Simulation summary

According to DFT-r2SCAN, Cs4CaU3O12 (cesium calcium uranium oxide) in Im-3m has a mean Bader charge (Cs) of 0.84 e, a mean Bader charge (Ca) of 1.66 e, a mean Bader charge (U) of 2.97 e and a mean Bader charge (O) of -1.16 e. According to r2SCAN+U+rVV10, NaAgMnBr4 (sodium silver manganese bromide) in Imma has a mean Bader charge (Na) of 0.87 e, a mean Bader charge (Ag) of 0.54 e, a mean Bader charge (Mn) of 1.32 e and a mean Bader charge (Br) of -0.68 e. According to DFT-r2SCAN, CoPt5 intermetallic in C2/m has a mean Bader charge (Co) of 0.71 e and a mean Bader charge (Pt) of -0.14 e. At the DFT-r2SCAN level, YPdZn2 intermetallic in Cmcm shows a mean Bader charge (Y) of 1.68 e, a mean Bader charge (Pd) of -1.19 e and a mean Bader charge (Zn) of -0.24 e. According to DFT-r2SCAN, LaPdPt intermetallic in Cmcm has a mean Bader charge (La) of 1.55 e, a mean Bader charge (Pd) of -0.67 e and a mean Bader charge (Pt) of -0.88 e. According to DFT-r2SCAN, KLi3Pa4S12 in Im-3 has a mean Bader charge (K) of 0.84 e, a mean Bader charge (Li) of 0.92 e, a mean Bader charge (Pa) of 2.37 e and a mean Bader charge (S) of -1.09 e. According to r2SCAN+rVV10, PtRh2Te6 in P-31m has a mean Bader charge (Pt) of -0.46 e, a mean Bader charge (Rh) of -0.21 e and a mean Bader charge (Te) of 0.15 e. According to DFT-r2SCAN, Cu2ZnO4 (copper zinc oxide) in I41/amd has a mean Bader charge (Cu) of 1.34 e, a mean Bader charge (Zn) of 1.38 e and a mean Bader charge (O) of -1.01 e. According to DFT-r2SCAN, NaLiScF5 (sodium lithium scandium fluoride) in C2/c has a mean Bader charge (Na) of 0.92 e, a mean Bader charge (Li) of 0.91 e, a mean Bader charge (Sc) of 2.25 e and a mean Bader charge (F) of -0.82 e. At the DFT-r2SCAN level, V3Mo6Cr2 intermetallic in C2/m shows a mean Bader charge (V) of 0.62 e, a mean Bader charge (Mo) of -0.32 e and a mean Bader charge (Cr) of 0.04 e. At the DFT-r2SCAN level, MgHfIn2 in P4/mmm shows a mean Bader charge (Mg) of 1.50 e, a mean Bader charge (Hf) of 0.73 e and a mean Bader charge (In) of -1.11 e. According to DFT-r2SCAN, Y2MgPd3 intermetallic in P-3m1 has a mean Bader charge (Y) of 1.68 e, a mean Bader charge (Mg) of 1.52 e and a mean Bader charge (Pd) of -1.63 e. At the DFT-r2SCAN level, PdZr6N4 (palladium zirconium nitride) in Cmcm shows a mean Bader charge (Pd) of -2.19 e, a mean Bader charge (Zr) of 1.68 e and a mean Bader charge (N) of -1.97 e. According to DFT-r2SCAN, ThSi2-type BaGe2 in I41/amd has a mean Bader charge (Ba) of 1.25 e and a mean Bader charge (Ge) of -0.62 e. According to DFT-r2SCAN, Hf2ZrC2 (hafnium zirconium carbide) in R-3m has a mean Bader charge (Hf) of 1.21 e, a mean Bader charge (Zr) of 1.92 e and a mean Bader charge (C) of -2.17 e. According to r2SCAN+rVV10, Rb2CaCdBr6 (rubidium calcium cadmium bromide) in P21/c has a mean Bader charge (Rb) of 0.86 e, a mean Bader charge (Ca) of 1.56 e, a mean Bader charge (Cd) of 1.12 e and a mean Bader charge (Br) of -0.73 e. At the DFT-r2SCAN level, NbSbO4 in P-1 shows a mean Bader charge (Nb) of 2.84 e, a mean Bader charge (Sb) of 2.03 e and a mean Bader charge (O) of -1.22 e. At the DFT-r2SCAN level, Y3AsSe2 in Immm shows a mean Bader charge (Y) of 1.74 e, a mean Bader charge (As) of -2.04 e and a mean Bader charge (Se) of -1.59 e. According to DFT-r2SCAN, Zr2Co2Sn intermetallic in Cmmm has a mean Bader charge (Zr) of 1.43 e, a mean Bader charge (Co) of -1.00 e and a mean Bader charge (Sn) of -0.86 e. At the DFT-r2SCAN level, Nb5Fe4P4 (niobium iron phosphide) in I4/m shows a mean Bader charge (Nb) of 1.00 e, a mean Bader charge (Fe) of 0.19 e and a mean Bader charge (P) of -1.44 e. At the DFT-r2SCAN level, Ca4ScHf3As8 (calcium scandium hafnium arsenide) in R-3m shows a mean Bader charge (Ca) of 1.42 e, a mean Bader charge (Sc) of 1.68 e, a mean Bader charge (Hf) of 1.89 e and a mean Bader charge (As) of -1.63 e. At the r2SCAN+rVV10 level, Rb3Pr2PmS6 (rubidium praseodymium promethium sulfide) in C2/m shows a mean Bader charge (Rb) of 0.80 e, a mean Bader charge (Pr) of 1.97 e, a mean Bader charge (Pm) of 1.96 e and a mean Bader charge (S) of -1.38 e. At the DFT-r2SCAN level, Ba3PdAu in C2/m shows a mean Bader charge (Ba) of 1.06 e, a mean Bader charge (Pd) of -1.62 e and a mean Bader charge (Au) of -1.57 e. At the DFT-r2SCAN level, CuHfSn2S5 in Cmc21 shows a mean Bader charge (Cu) of 0.54 e, a mean Bader charge (Hf) of 2.19 e, a mean Bader charge (Sn) of 1.18 e and a mean Bader charge (S) of -1.02 e.